Calculated properties

DFT (r2SCAN) run on RhCdTeO₆ (P-31c) finished: magnetic moment per atom = 0.1 μB per atom
DFT (r2SCAN) run on TaPrBa₂O₆ (R-3) (remark: 4f moments left out) finished: magnetic moment per atom = 0.0 μB per atom
r2SCAN+rVV10 run on Nb₃N₂ (P6₃/mmc) finished: magnetic moment per atom = 0.0 μB per atom
DFT (r2SCAN) run on Fe₆MnGe₆ (P6/mmm) finished: magnetic moment per atom = 1.3 μB per atom
DFT (r2SCAN) run on BaZrP2 (Pnma) finished: magnetic moment per atom = 0.0 μB per atom
r2SCAN+rVV10 run on Ag3IrBr2Cl6 (C2/m) finished: magnetic moment per atom = 0.0 μB per atom
DFT (PBEsol) run on Mo2AlCo5 (Amm2) finished: magnetic moment per atom = 0.1 μB per atom
r2SCAN+U run on VMnCa₂O₇ (Cm) finished: magnetic moment per atom = 0.0 μB per atom
r2SCAN+U run on V₂Al₃Y₃O₁₂ (Ia-3d) (remark: the magnetic order is undecided) finished: magnetic moment per atom = 0.2 μB per atom
RPBE run on beta-MnS (remark: in its own antiferromagnetic order) finished: magnetic moment per atom = 0.0 μB per atom
optB86b-vdW run on Sn₃As₂ (R-3m) finished: magnetic moment per atom = 0.0 μB per atom
r2SCAN+D3(BJ) run on Sr2NiO2Br2 (I4/mmm), spins alternating (110) planes finished: magnetic moment per atom = 0.0 μB per atom
r2SCAN+U run on CrTl₃F₆ (P2₁/c) finished: magnetic moment per atom = 0.3 μB per atom
r2SCAN+rVV10 run on GdRbS₂ (R-3m) finished: magnetic moment per atom = 0.0 μB per atom
r2SCAN-L run on Zn₂CuMgO₄ (Pmm2) finished: magnetic moment per atom = 0.1 μB per atom
r2SCAN+U+rVV10 run on SnMnLi₂Cl₈ (P2/m) finished: magnetic moment per atom = 0.0 μB per atom
DFT (r2SCAN) run on CuBa₄Sb₃O₁₂ (Im-3m) finished: magnetic moment per atom = 0.0 μB per atom
DFT (r2SCAN) run on Al₂In₅Sc₄ (P2/m) finished: magnetic moment per atom = 0.0 μB per atom
r2SCAN+U run on UPaCo₂O₈ (I-4m2) finished: magnetic moment per atom = 0.1 μB per atom
r2SCAN+rVV10 run on GaSnS3 (P-31m) finished: magnetic moment per atom = 0.0 μB per atom
DFT (r2SCAN) run on VMnAs2 (Pnnm) finished: magnetic moment per atom = 1.4 μB per atom
r2SCAN+rVV10 run on Na₃PSe₄ (P-42₁c) finished: magnetic moment per atom = 0.0 μB per atom
r2SCAN+U run on MnSbO₄ (Cmmm) finished: magnetic moment per atom = 0.0 μB per atom
DFT (r2SCAN) run on Ag₃Ge (Pmmn) finished: magnetic moment per atom = 0.0 μB per atom
r2SCAN+rVV10 run on Bi₃LaO₆ (C2) finished: magnetic moment per atom = 0.0 μB per atom
DFT (r2SCAN) run on Ga₂Sc₄O₉ (P2₁/c) finished: magnetic moment per atom = 0.0 μB per atom
r2SCAN+U run on MnCa₂SbO₆ (P2₁/m) finished: magnetic moment per atom = 0.0 μB per atom
LDA (VWN) run on MnCo5 (P-62m) (remark: doubtful: the run may have ended in a false, metastable or unconverged electronic or spin state) finished: magnetic moment per atom = 0.0 μB per atom
DFT (r2SCAN) run on VLiK₂O₄ (P2₁/c) finished: magnetic moment per atom = 0.0 μB per atom
DFT (r2SCAN) run on Ag₂Mo₃Si₅ (Cccm) finished: magnetic moment per atom = 0.0 μB per atom
DFT (r2SCAN) run on V₂CAs (P6₃/mmc) finished: magnetic moment per atom = 0.0 μB per atom
DFT (r2SCAN) run on SrLa2RhO6 (P21/c) finished: magnetic moment per atom = 0.1 μB per atom